DFT results

Q: What does r2SCAN give for MgPbSSe (R3m)?
A: The unit cell volume (hexagonal axes) is 281.1 Å³ and the number of formula units Z is 3.

Q: What does vdW-DF3-opt2 give for Sr2ZrNbO6 (Fm-3m)?
A: The unit cell volume (40 atoms) is 548.0 Å³ and the volume per atom is 13.70 Å³.

Q: What does rev-vdW-DF2 give for MoW2Se3Te3 (P3m1)?
A: The unit cell volume (Z = 1) is 207.5 Å³.

Task: estimate the PET-OMAD-S (machine-learned potential) result for Be2SnPbP4 (I-4).
Answer: cell volume 319.3 Å³ and number of atoms in the cell 16

Q: What does HSE06 give for BaLaNO (R3m)?
A: The volume of the unit cell (hexagonal axes) is 236.4 Å³ and the number of formula units Z is 3.

Task: estimate the GFN1-xTB (tight binding) result for TiSi5C6 (P31m).
Answer: cell volume (12 atoms) 136.5 Å³ and volume per atom 11.37 Å³

Task: estimate the PBEsol result for TiNbMo14 (Cmmm).
Answer: conventional cell volume (32 atoms) 494.8 Å³

Q: What does PBEsol give for ScInAlN3 (P4mm)?
A: The unit-cell volume is 130.6 Å³ and the number of atoms in the cell is 12.

Q: What does rSCAN give for rutile titania?
A: The unit cell volume (Z = 2) is 62.58 Å³.

Q: What does LDA give for CsCl-type CaCd?
A: The unit cell volume (Z = 1) is 49.66 Å³ and the volume per atom is 24.83 Å³.

Task: estimate the r2SCAN result for orthorhombic magnesium silicon nitride.
Answer: conventional cell volume (Z = 4) 169.2 Å³

Task: estimate the r2SCAN result for Y4Ni3Rh (Pmm2).
Answer: cell volume 163.3 Å³ and number of atoms in the cell 8

Q: What does r2SCAN+U give for BaSmFe2O5 (P4/mmm)?
A: The unit cell volume (Z = 1) is 117.9 Å³.

Q: What does PBEsol give for VCr2O6 (P4_2/mnm)?
A: The unit cell volume (Z = 2) is 170.1 Å³ and the volume per atom is 9.449 Å³.

Q: What does SevenNet-l3i5+D3(BJ) (machine-learned potential) give for NbSe2Br2 (C2/m)?
A: The unit-cell volume is 511.7 Å³, the number of atoms in the cell is 20 and the volume per atom is 25.59 Å³.

Task: estimate the r2SCAN result for Ni3SnP6 (P2/m).
Answer: cell volume V 150.0 Å³ and number of formula units Z 1

Task: estimate the r2SCAN+rVV10 result for TiMnTe4 (P-3m1).
Answer: conventional cell volume 162.6 Å³ and number of formula units Z 1

Task: estimate the r2SCAN+D3(BJ) result for CaAg2InS4 (I-42m).
Answer: cell volume 345.6 Å³ and number of atoms in the cell 16

Task: estimate the r2SCAN result for Sr2ZnPdO5 (Cmc21).
Answer: cell volume (36 atoms) 478.8 Å³ and volume per atom 13.30 Å³

Q: What does r2SCAN give for WPd3 (P4/mmm)?
A: The unit-cell volume is 60.33 Å³, the number of atoms in the cell is 4 and the volume per atom is 15.08 Å³.

Task: estimate the r2SCAN result for FeZrF6 (R-3).
Answer: conventional cell volume (hexagonal axes) 371.3 Å³ and number of atoms in the cell 24

Q: What does PBE give for roquesite (copper indium sulfide)?
A: The volume of the conventional unit cell (Z = 4) is 349.6 Å³ and the volume per atom is 21.85 Å³.

Task: estimate the PBE+U result for LiFeNbO4 (P4322).
Answer: cell volume V 331.0 Å³, number of atoms in the cell 28 and volume per atom 11.82 Å³

Q: What does SevenNet-0 (machine-learned potential) give for SrMg2In3Pd2 (Cm)?
A: The volume of the conventional unit cell (Z = 2) is 374.4 Å³.